At the r2SCAN+rVV10 level, a-Al0.21Si0.1Te0.69Ox (remark: a learned potential made the glass) shows a density of 4.83 g/cc.